Calculated properties

r2SCAN gives Sr2YTaO6 (strontium yttrium tantalate) in C2/m a hole band mass in a direction inclined at 13° to [001] of 2.2 m_e, an effective hole mass parallel to b of 3.5 m_e and an effective mass of holes at 13° to the bc-plane normal of 5.0 m_e.

r²SCAN+U gives LaMo(PO4)2 in P-3m1 an ab-plane hole mass of 2.8 m_e.

r2SCAN gives Na2ReH9 in Pnma an effective hole mass parallel to b of 4.3 m_e, a hole eff. mass (a direction) of 5.3 m_e and a m_h* along c of 15 m_e.

r²SCAN+rVV10 predicts that In2GaAlTe4 in C2 has an effective hole mass parallel to b of 0.61 m_e, an effective mass of holes at 2° to the bc-plane normal of 0.79 m_e and a hole band mass in a direction inclined at 2° to [001] of 0.95 m_e.